At the PBE+D3(BJ) level, a freestanding sheet of 1T-niobium(IV) selenide (3L) shows a cleavage energy of 0.63 J/m2.